Calculations on intermetallic Mg2RhIr (Fm-3m, no. 225) with r2SCAN yield a bulk modulus K of 143 GPa. Calculations on CsBiO3 (Pm-3m) with r2SCAN yield a shear modulus G of 70 GPa and an elastic modulus (E) of 169 GPa. Calculations on NaGaO2 (Pna21) with r2SCAN yield a frequency of the highest optical mode at q = 0 neglecting LO–TO splitting of 746 1/cm, a dominant Raman peak position (120–400 cm⁻¹ window) of 153 1/cm, a scattering efficiency S of the strongest band at Raman shifts from 120 to 400 cm⁻¹ of 6.4 10⁻⁹ per cm and steradian, an area of the dominant Raman band in the 120–400 cm⁻¹ window normalised to the whole-spectrum area of 5 % and a total Raman efficiency S_tot in the 120–400 cm⁻¹ window without LO lines of 16.8 10⁻⁹ per cm and steradian. Calculations on vanadium palladium silicide (VPdSi2) (P4/mmm, no. 123) with PBEsol yield a lowest optical-branch frequency at the BZ center (negative for an imaginary mode) of 53.35 1/cm. With r2SCAN, we obtain for rubidium neptunium vanadium oxide (RbNpV2O8) (C2/m, no. 12) a ΔEf of -2.75 eV per atom. Calculations on LaRuIrB2 (I-4m2) with PBEsol yield a DOS near EF (about ±0.2 eV) of 0.266 states/eV per atom, a G_VRH of 79.28 GPa, an isotropic Young's modulus in the Voigt–Reuss–Hill (VRH) scheme of 199.0 GPa, a C11 of 336.2 GPa, a C12 of 114.0 GPa and a C13 of 55.99 GPa. With r²SCAN+U, we obtain for KMnHP3O10 (C2/c) a Vzz at the K nucleus of 2.47 ×10²¹ V/m², a K-site field-gradient asymmetry parameter of 0.17, a magnitude of CQ(K) of 3.60 MHz, a maximum potassium nuclear quadrupole resonance (NQR) frequency of 1.81 MHz, a Vzz at the Mn nucleus of -6.77 ×10²¹ V/m² and a Mn-site field-gradient asymmetry parameter of 0.41. Calculations on CB electrons in mercury gallium selenide (HgGa2Se2) (R-3m, no. 166) with HSE06 + spin-orbit coupling yield a (PF/τ)_max (600 K, abs(S) ≥ 100 μV/K) of 31 ×10¹⁰ W/(m K² s) and a (PF/τ)_max (900 K, abs(S) ≥ 100 μV/K) of 72 ×10¹⁰ W/(m K² s). With r2SCAN, we obtain for intermetallic YCd2 (P6/mmm, no. 191) a Vzz at the Y nucleus of -3.96 ×10²¹ V/m², an Y-site field-gradient asymmetry parameter of 0.00, a Vzz at the Cd nucleus of 13.5 ×10²¹ V/m² and a Cd-site field-gradient asymmetry parameter of 0.00. With r2SCAN, we obtain for La2Y2Ag (I4/mmm) a Vzz at the La nucleus of -0.94 ×10²¹ V/m², a La-site field-gradient asymmetry parameter of 0.00, a magnitude of CQ(La) of 4.67 MHz, a maximum lanthanum nuclear quadrupole resonance (NQR) frequency of 1.00 MHz, a Vzz at the Y nucleus of 2.78 ×10²¹ V/m² and an Y-site field-gradient asymmetry parameter of 0.00. With r2SCAN, we obtain for Ag3OsCl2F6 (C2/m, no. 12) an average osmium spin moment with its induced spin polarisation included of 3 Bohr magnetons. Calculations on CB electrons in barium yttrium copper selenide (BaYCuSe3) (Cmcm, no. 63) with r²SCAN + spin-orbit coupling yield a thermopower at room temperature for a doping level of 1e+18 cm⁻³ of -435 μV K⁻¹, a thermopower at room temperature for a doping level of 1e+19 cm⁻³ of -242 μV K⁻¹ and a thermopower at room temperature for a doping level of 1e+20 cm⁻³ of -85 μV K⁻¹.